Calculated properties

trigonal Ge<sub>4</sub>S<sub>3</sub>SeTe<sub>4</sub> (P3m1) by r2SCAN+rVV10 → volume of the unit cell 291.6 Å³, number of atoms in the cell 12